compound; space group; case; functional; remark; surface energy [J/m²]
SnHf₃N₂(101̄1) slab; P6₃/mmc, hexagonal; -; r2SCAN; -; 1.63
BaLaAgSe2S; Cmcm; (130) surface, ending in Ag over BaS; r2SCAN+rVV10; -; 0.60
half-Heusler SnCoNb(210) slab; -; NM calculation; r2SCAN; -; 2.47
Mo₃CrLi₄Cs₄O₁₆(111) slab; P4̄3m, cubic; NM calculation; r2SCAN+rVV10; perhaps lowered by a distortion; 0.48
ordered Cd₀.₂Zn₀.₈S(112̄0) slab; P3m1, trigonal; -; r2SCAN; -; 0.42
Bi₃AsTe₂(110) slab; C2/c, monoclinic; -; r2SCAN+rVV10; -; 0.24
CdNa₄O₃(031) slab; Imm2, orthorhombic; -; r2SCAN+rVV10; may be polar; 0.72
SnInMgAs₃(001) slab; Imm2, orthorhombic; -; r2SCAN+rVV10; may be polar; 0.82
Zr4AuGa; P4/mcc; (101) surface, 8.4 Å film; HSE06; doubtful: it includes the strain energy of another functional's geometry; 1.64
ordered PtSn₀.₅Si₀.₅(001) slab; P2₁/m, monoclinic; -; PBEsol; -; 0.86
TaAuCa₂O₆(111̄) slab; P2₁/m, monoclinic; -; r2SCAN; may be polar; 1.26
Hf₃Rh₄Te₄(310) slab; P4̄3m, cubic; -; r2SCAN; -; 1.33
Ti2NiB3; Pmmm; (111) surface, no spin; r2SCAN; -; 3.01
AlSc₂(0001) slab; P6₃/mmc, hexagonal; -; r2SCAN; -; 1.48
GaPdV₆(110) slab; Pm3̄, cubic; -; r2SCAN; -; 2.53
SnSc₃N(110) slab; Pm3̄m, cubic; -; r2SCAN; -; 1.53
potassium niobate(101̄1) slab; R3̄, rhombohedral; 9.1 Å slab; r2SCAN; -; 0.48
PrPd3Zn2; P6/mmm; (11-20) surface; r2SCAN; -; 1.36
hexagonal NiMnGe(101̄0) slab; P6₃/mmc, hexagonal; terminated by half a plane of Mn over NiGe; r2SCAN; -; 1.77
CuHfSiAs(001) slab; P4/nmm, tetragonal; -; r2SCAN; -; 1.45
Sn₂K₂Se₅(110) slab; C2/c, monoclinic; -; r2SCAN+rVV10; -; 0.26
Ir₅Ca₂B₄(010) slab; Fmmm, orthorhombic; terminated by half a plane of Ca₂Ir over 2 B; r2SCAN; -; 1.77
Mn₂Pb₂O₇(331) slab; Fd3̄m, cubic; -; r2SCAN; -; 0.67
MoCs₁₀As₁₄O₃SI₂(011̄) slab; P1, triclinic; -; r2SCAN+rVV10; -; 0.21
PbSi₁₅F₆₄(110) slab; P4̄3m, cubic; -; r2SCAN+rVV10; -; 0.11
aluminum telluride(101̄) slab; Cc, monoclinic; -; r2SCAN+rVV10; -; 0.50
Al₂CuRh(111) slab; Cmme, orthorhombic; -; r2SCAN+rVV10; -; 2.12
Pb₃SrOSe₃(100) slab; P4/mmm, tetragonal; -; r2SCAN+rVV10; perhaps lowered by a distortion; 0.19
Co6GaSn; P4/mmm; (112) surface; r2SCAN; -; 1.59
In₄S(100) slab; I4/m, tetragonal; -; r2SCAN+rVV10; -; 0.37
MoZr₂N₂(001) slab; I4/mmm, tetragonal; -; PBEsol; -; 1.64
Heusler InAu₂Sc(111) slab; -; terminated by half a plane of In over Au; r2SCAN; -; 1.07